Computed values

crystal  space group  theory  unit-cell volume [Å³]  number of atoms in the cell
ordered Mg₀.₅Zn₀.₂₅Hg₀.₂₅S₀.₂₅Te₀.₇₅  Pmm2  DFT-r2SCAN  238.5  8